Simulation summary

At the r²SCAN level, W_Ti in Ti6Al2O (Fm-3m) (1 of 24 replaced) shows a mean distance from the doped site to its nearest neighbour of 2.204 Å and a change in volume per atom of -0.320 %.